First-principles data

| crystal | space group | case | method | result |
|---|---|---|---|---|
| ZrHfN2O | No. 107 | uniaxial strain ε = +1% along [110] | r²SCAN | energy difference ΔE with respect to the unstrained lattice 1.251 meV per atom; σ (uniaxial, tension positive) 2.416 GPa |
| NbCl4 | C2/m | - | rev-vdW-DF2 | conduction-band effective mass 2.15 m0 |
| LaBa2SbO6 | No. 12 | - | r²SCAN | slope of Eg versus pressure 56.5 meV/GPa; calculated bandgap volume deformation potential αV -7.21 eV; calculated volume deformation potential of the minimum direct band gap -7.39 eV; inverse volume compressibility 128 GPa |
| Al0.5In0.5As/InP heterojunction, pseudomorphic on InP(001) | - | - | HSE06 + SOC | conduction band offset (second layer relative to the first layer) -0.222 eV; valence band offset (first layer relative to the second layer) 0.177 eV; calculated band gap of the first layer 1.429 eV; calculated band gap of the second layer 1.384 eV |
| w-boron nitride | - | silicon dopant on a nitrogen site (SiN) | DD-RSH-CAM | E(-1/0) - E_VBM 3.25 eV; E_CBM - E(-1/0) 4.12 eV |
| La3Ni2Cu2Si4 | Immm | - | r²SCAN | ε″ (interband, 3 eV) 12; ε″ (interband, 5 eV) 8.6 |
| Nb-Fe compound Nb2Fe | No. 164 | in the Nb2Ru lattice | MS2 | electronic density of states near the Fermi level (within about 0.2 eV) 0.928 states/eV per atom; spin polarization near the Fermi level 16.14 %; largest atomic spin magnetic moment 1.506 μB |
| LiCdBO3 | P-6 | holes | r2SCAN + SOC | (S²σ/τ)_max at room temperature 5.8 ×10¹⁰ W/(m K² s); (S²σ/τ)_max at T = 600 K 12 ×10¹⁰ W/(m K² s); (S²σ/τ)_max at T = 900 K 15 ×10¹⁰ W/(m K² s) |